First-principles data

crystal; symmetry; case; theory; remark; result
wurtzite GaN; P63mc; Si on N's site, in the growth that favours it most; r2SCAN with HSE06 band edges; -; "formation energy at the VBM for charge state +3 3.60 eV; formation energy at the VBM for charge state +2 4.17 eV; formation energy at the VBM for charge state +1 4.89 eV; formation energy at the VBM for charge state 0 6.15 eV; formation energy at the VBM for charge state -1 7.97 eV"
trigonal ZnS; P3m1; O-for-S substitution, 1a (0, 0, 0.34), allowed μ_i giving the lowest defect ΔH_f; r2SCAN with HSE06 band edges; -; "formation energy at the VBM for charge state 0 0.62 eV; formation energy at the VBM for charge state -1 4.34 eV; formation energy at the VBM for charge state -2 8.25 eV"
orthorhombic MgTe2O5; Pbcn; Mg self-interstitial, defect formation energy minimized over growth conditions; r2SCAN with HSE06 band edges; further charges may be stable; "formation energy at the VBM for charge state +2 0.31 eV; formation energy at the VBM for charge state 0 4.20 eV"
Sr4Nb2O9; P63/m; Cl on O's site, site 12i at 0.08 0.35 0.6, in the growth that favours it most; r2SCAN with HSE06 band edges; -; "formation energy at the VBM for charge state +1 -2.29 eV; formation energy at the VBM for charge state 0 1.62 eV; formation energy at the VBM for charge state -1 5.92 eV"
zinc-blende AlP; F-43m; Al on P's site, in the growth that favours it most; r2SCAN with HSE06 band edges; further charges may be stable; "formation energy at the VBM for charge state +4 0.94 eV; formation energy at the VBM for charge state +3 1.40 eV; formation energy at the VBM for charge state +2 1.89 eV; formation energy at the VBM for charge state +1 2.27 eV; formation energy at the VBM for charge state 0 3.49 eV; formation energy at the VBM for charge state -1 4.99 eV"
orthorhombic CoMgBO4; Pnma; Li-for-Mg substitution, defect formation energy minimized over growth conditions; r2SCAN with HSE06 band edges; -; formation energy at the VBM for charge state -1 3.25 eV
orthorhombic Sc2BaTe4; Pnma; Mg-for-Sc substitution, growth environment most conducive to this defect, lattice site 4c (0.06, 0.25, 0.39); r2SCAN+rVV10 with HSE06 band edges; -; "formation energy at the VBM for charge state 0 0.53 eV; formation energy at the VBM for charge state -1 0.55 eV"
antifluorite Be2C; -; Al-for-Be substitution, defect formation energy minimized over growth conditions; r2SCAN with HSE06 band edges; -; "formation energy at the VBM for charge state +1 0.62 eV; formation energy at the VBM for charge state 0 2.52 eV"